crystal	symmetry	method	result
Li2PbPaCl8	P-1	r2SCAN+rVV10	volume of the conventional unit cell (12 atoms) 328.9 Å³
Lu7BiMo4O24	P1	r2SCAN+U	volume of the conventional unit cell 447.8 Å³; number of formula units Z 1
CuFeSe2	P-42m	optB86b-vdW	volume of the conventional unit cell 162.7 Å³; number of formula units Z 2
UHg2	P6/mmm	DFT-LDA	volume of the conventional unit cell 63.49 Å³; number of atoms in the cell 3; volume per atom 21.16 Å³
Sr2HfNbO6	I4/m	DFT (PBEsol)	volume of the conventional unit cell (Z = 2) 263.6 Å³
LiV3O8	P21/m	DFT (PBEsol)	volume of the conventional unit cell 269.5 Å³; number of atoms in the cell 24; volume per atom 11.23 Å³
Sn2PtS5Se	P3m1	rev-vdW-DF2	volume of the conventional unit cell (9 atoms) 196.8 Å³
LiGaSe2 (lithium gallium diselenide)	Cm	DFT (PBE)	volume of the conventional unit cell (8 atoms) 193.6 Å³